GeBiSbSe4, sheet; SCAN+rVV10 (remark: doubtful); ionisation energy: 5.85 eV
ScMnPt6 (P4/mmm, tetragonal); r²SCAN + spin-orbit coupling; MAE density: -1.11 MJ/m³; anisotropy energy E_ani: -0.85 meV per magnetic atom; spin magnetization μ₀M: 0.44 T
TiNb12In3 (Pmmm, orthorhombic); r²SCAN; imaginary part of the dielectric constant due to interband transitions at 3 eV: 18; imaginary part of the dielectric constant due to interband transitions at 5 eV: 11
KNaRe2O8 (C2/m, monoclinic); HSE; calculated smallest direct band-gap energy Eg,dir: 5.87 eV; calculated SOC-corrected band gap: 5.81 eV; calculated direct band gap with SOC: 5.84 eV
GaCrO3 (R3c, rhombohedral), temperature: 300; HSE (remark: without scattering by spins); highest principal lattice thermal conductivity at room temperature from the Peierls–Boltzmann equation with the HSE06 hybrid functional: 20.20 W/m-K; isotropic average of κl at room temperature in the absence of isotopic disorder (HSE06 Boltzmann transport calculation): 18.60 W/m-K; phonon thermal conductivity along a at room temperature from the BTE with HSE06 force constants: 17.59 W/m-K; κ_lat along the b axis at room temperature from the phonon Boltzmann equation in HSE06: 17.59 W/m-K; c-axis lattice thermal conductivity at room temperature from the Boltzmann transport equation with HSE06: 20.20 W/m-K
cotunnite-type ZrO2; GGA-PBEsol; lowest optical phonon frequency at Γ (imaginary shown as negative): 113.4 cm-1; average ε∞: 6.274; static refractive index n(0) averaged over directions: 2.505; vs experimental value: ZrO2 (cubic, Fm-3m): refractive index 2.17; ZrO2 (phase not stated): electronic permittivity 4.8 (from refractive index squared)
WMoSSe3, sheet; r²SCAN+D3(BJ)-ATM (remark: doubtful); ionisation energy: 5.73 eV
BaNiSnGe2 (I4mm, tetragonal); WC; electronic density of states near the Fermi level (within about 0.2 eV): 0.411 states/eV per atom
TaNbNi (Fmmm); GGA-PBEsol; volume: 15.2 Å3/atom
rock-salt CaO (Fm-3m), O vacancy; r²SCAN with HSE06 band edges (remark: further charges may be stable); unpaired-electron count n_unp at a net charge of +2: 0.00; unpaired-electron count n_unp at a net charge of +1: 1; unpaired-electron count n_unp at a net charge of 0: 0.00
ZrCuZn5 (P4/mmm); r²SCAN; shortest Cu–Zn distance: 2.45 Å; Zn–Zn nearest-neighbor distance: 2.64 Å; shortest Zr–Zn distance: 2.81 Å
Pd3Zn3Si (R-3m, rhombohedral); r²SCAN; Vzz at the Pd nucleus: 5.11 ×10²¹ V/m²; η of the EFG at Pd: 0.49; Pd NQCC (absolute value): 81.5 MHz; highest ν_NQR(Pd): 23.4 MHz; Vzz at the Zn nucleus: 6.75 ×10²¹ V/m²; η of the EFG at Zn: 0.48
Sn2Ta2O7 (C2/m, monoclinic), biaxially strained by +2% in the (001) plane; r²SCAN; me*: 1.05 m_0
LuZnPO (R-3m, rhombohedral); r²SCAN; me*: 0.34 m_0
BaRu2O5 (Cmmm, orthorhombic); r²SCAN; volume: 12.4 Å3/atom
CrAu3 (Pm-3m, cubic); PET-OMat-S (machine-learned potential); lowest optical phonon frequency at Γ (imaginary shown as negative): 72.38 cm-1